First-principles data

| Formula | Space group | Method | Remark | Result |
|---|---|---|---|---|
| MnGe | P6/mmm | DFT-r2SCAN | - | total spin moment per formula unit 2.21 μB |
| ilmenite MnCoO3 | - | DFT (LDA) | not the ground state | magnetic moment per formula unit 5.99 μB |